First-principles data

With r2SCAN meta-GGA, we obtain for Nb2WCo4Ag (space group Pmmm) a conventional cell volume of 107.1 Å³, a number of formula units Z of 1 and a volume per atom of 13.39 Å³.

With r2SCAN+rVV10, we obtain for SnHfGeS4 (space group No. 62) a volume of the unit cell (Z = 4) of 649.6 Å³ and a volume per atom of 23.20 Å³.

With rev-vdW-DF2, we obtain for InB7N8 (space group No. 38) a cell volume V of 319.7 Å³, a number of atoms in the cell of 32 and a volume per atom of 9.990 Å³.

Calculations on ordered Al0.5In0.25Ga0.25Te (space group No. 23) with AM05 yield a unit-cell volume (16 atoms) of 454.7 Å³.

Calculations on Bi4S3 (space group No. 166) with rVV10 yield a unit cell volume (hexagonal axes) of 1239 Å³ and a number of formula units Z of 6.

Calculations on CeCoGe3 (space group Fmm2) with r2SCAN meta-GGA yield a volume of the conventional unit cell of 356.3 Å³ and a number of formula units Z of 4.

Calculations on PdRu3 (space group No. 166) with r2SCAN meta-GGA yield a conventional cell volume (hexagonal axes) of 1329 Å³ and a number of formula units Z of 24.

With r2SCAN meta-GGA, we obtain for GaPdMg (space group No. 187) a unit cell volume of 49.12 Å³ and a number of formula units Z of 1.

With DFT (PBEsol), we obtain for Ba4Bi3 (space group I-43d) a cell volume V (28 atoms) of 1167 Å³.

Calculations on α′-V2NaO5 with r2SCAN+rVV10 yield a volume of the conventional unit cell of 188.0 Å³, a number of formula units Z of 2 and a volume per atom of 11.75 Å³.

With r2SCAN meta-GGA, we obtain for Fe2CoPt5 (space group Pbam) a unit cell volume (Z = 2) of 226.9 Å³ and a volume per atom of 14.18 Å³.

Calculations on Al3AgTi2 (space group No. 65) with HISS yield a cell volume of 191.3 Å³, a number of atoms in the cell of 12 and a volume per atom of 15.94 Å³.

With PET-OMat-S (machine-learned potential), we obtain for Al6N5As (space group No. 157) a unit cell volume of 146.1 Å³, a number of atoms in the cell of 12 and a volume per atom of 12.18 Å³.

With r2SCAN meta-GGA, we obtain for Sr12Si3GeO4 (space group No. 6) a volume of the conventional unit cell of 516.2 Å³ and a number of formula units Z of 1.

With SG4, we obtain for Sc6Ir3RuTl2 (space group I4mm) a unit cell volume (24 atoms) of 439.5 Å³.

With HSE06 hybrid DFT, we obtain for BiIn2O2 (space group No. 69) a conventional cell volume (20 atoms) of 380.8 Å³.